{"compound": "half-Heusler LuNiBi", "space_group": "F-43m", "method": "PET-OMat-S (machine-learned potential)", "unit cell volume [Å³]": 262.0, "number of formula units Z": 4, "volume per atom [Å³]": 21.83}
{"compound": "Sr3ZnVO6", "space_group": "Cc", "method": "PBE+U", "unit cell volume [Å³]": 610.7, "number of atoms in the cell": 44, "volume per atom [Å³]": 13.88}